Calculated properties

r2SCAN+rVV10 gives a GaGeTe (0001)/Ge2As2Te5 (0001) junction an ideal work of separation (W_sep) of 0.291 J/m2, a shortest interfacial contact distance of 4.05 angstrom and a dipole-induced potential shift at the interface of -0.0488 eV.